Q: What does r2SCAN give for hexagonal Y₃Mg₃RhAu₂ in P-62m, #189?
A: The dip position in the reflection spectrum is 400 nm and the reflectance at the dip is 45 %.

Q: What does r2SCAN give for Ba4Al5 in P63/mmc?
A: The shear modulus μ is 22.4 GPa, the tensile modulus is 53.6 GPa, the transverse contraction ratio is 0.19, the density ρ is 3.94 g/cm3, the bulk modulus B is 29.3 GPa and the AU is 0.17.
Experiment gives it a density of 3.88 g/cm³ (single crystal, measured density).

Task: estimate the r2SCAN result for La2In3N5 in Cm.
Answer: density ρ 6.59 g/cm3, formation energy with respect to competing phases 99 meV/atom and cohesive energy (E_coh) 4.47 eV/atom

Task: estimate the r2SCAN result for rhombohedral Hf₂V₃Rh in R-3m, #166.
Answer: first-neighbor distance r(V–V) 2.57 angstrom, closest V–Rh contact distance 2.58 angstrom and closest Hf–Rh contact distance 3.01 angstrom

Task: estimate the SevenNet-l3i5+D3(BJ) (machine-learned potential) result for a nanosheet of monoclinic SnPtO₄ in C2/m, #12 (layer count 1).
Answer: cleavage energy 0.40 J/m^2

Task: estimate the r2SCAN result for Y2Ta2GeSi in P4mm (remark: doubtful).
Answer: free-carrier plasma energy in the ab plane 2.945 eV

Q: What does r2SCAN give for Ru2ZrAl in Fm-3m?
A: The CIE L* is 76, the redness (a*) is -6, the b* value is 13 and the colour coordinate C* (CIELAB) is 14.

Q: What does RPBE give for a (11-21)-oriented surface of hexagonal Zr₆NiAl₂ in P-62m, #189 (slab: large)?
A: The energy of hydrogen adsorption with the revised Perdew–Burke–Ernzerhof (RPBE) functional is -0.99 eV.

Q: What does r²SCAN + spin-orbit coupling give for VRuPt2 in Pmmn?
A: The orbital moment of V for c-axis magnetisation is 0.012 μB and the orbital magnetic moment of vanadium with spins along the b axis is 0.000 μB.

Task: estimate the an optimally tuned hybrid result for orthorhombic Ba₃Dy₂P₄S₁₆ in Pbcn, #60 (structure relaxed at the r²SCAN level) (remark: 4f levels left out).
Answer: calculated band gap 4.24 eV

Task: estimate the SevenNet-l3i5 (machine-learned potential) result for Hf6NiAs2 in P-62m.
Answer: incompressibility 123 GPa

Q: What does r²SCAN+rVV10 with HSE06 band edges give for the GeSb₂Te₄(0001) [R-3m]/TiO₂(101) [I4₁/amd] interface?
A: The valence band discontinuity ΔEv (positive if higher in GeSb₂Te₄) is 3.40 eV.